Calculated properties

r2SCAN+rVV10 gives MgRh2Bi4 [R-3m, no. 166] a bulk modulus of 80 GPa.